First-principles data

| Formula | Space group | System | Theory | Remark | (+/0) defect level above the top of the valence band [eV] | (+/0) defect level below the bottom of the conduction band [eV] |
|---|---|---|---|---|---|---|
| vysotskite (PdS) | P42/m | Nd on Pd's site, site 4j at 0.47 0.26 0 | hybrid DFT (HSE06) | further charges may be stable; 4f levels left out | 0.83 | 0.02 |